Calculated properties

## LaAgV2O6 (#123)
MACE-MPA-0 (machine-learned potential) results
volume of the conventional unit cell (Z = 1): 119.0 Å³

## Rb5KAt6 (#12)
r2SCAN+rVV10 results
volume of the conventional unit cell: 1227 Å³
number of atoms in the cell: 24
volume per atom: 51.11 Å³